DFT results

| Compound | Symmetry | Theory | Result |
|---|---|---|---|
| CsK5Bi2 | P3m1 | PET-MAD-S 1.6 (machine-learned potential) | softest optical mode frequency at q = 0 (negative if unstable) 28.98 1/cm |
| Ti₂HfO | Cmmm, No. 65 | PBEsol+SOC | ρa(300 K) 16 μΩ·cm; resistivity ρb at T = 300 K 26 μΩ·cm; resistivity parallel to c at 300 K 34 μΩ·cm |
| V₄HgCl₈ | C2/m, No. 12 | r²SCAN+U | V-site μ_spin magnitude (incl. SOC) 2.49 Bohr magnetons |
| ordered Ge₀.₂₅Si₀.₇₅ | Pmmn, No. 59 | DFT-r2SCAN | theoretical band gap 0.7 eV |